Computed values

GGA-PBE gives rhombohedral Sn₂SSe in R3̄m, No. 166 a cell volume V (hexagonal axes) of 316.7 Å³ and a number of atoms in the cell of 12.

MACE-MPA-0 (machine-learned potential) predicts that monoclinic Sc₃Te₄ in C2/m, No. 12 has a cell volume V (14 atoms) of 402.1 Å³ and a volume per atom of 28.72 Å³.

r²SCAN+rVV10 predicts that monoclinic PdNiSb₄ in P2₁/c, No. 14 has a cell volume V of 258.5 Å³ and a number of atoms in the cell of 12.

r²SCAN+rVV10 gives orthorhombic perovskite zinc metagermanate a cell volume V (Z = 4) of 183.8 Å³.

HSEsol predicts that monoclinic Mg₇Si₄O₁₄(OH)₂ in C2, No. 5 has a cell volume V of 529.0 Å³ and a number of formula units Z of 2.

PET-MAD-S 1.6 (machine-learned potential) predicts that cubic YScF₆ in Fm3̄m, No. 225 has a cell volume V of 588.1 Å³ and a number of formula units Z of 4.

vdW-DF3-opt1 gives V6RhSi in Pm-3 a cell volume V of 103.4 Å³ and a number of atoms in the cell of 8.

optB88-vdW gives monoclinic Mo₂S₃ (molybdenum sesquisulfide) in P2₁/m, No. 11 a cell volume V (Z = 2) of 167.7 Å³.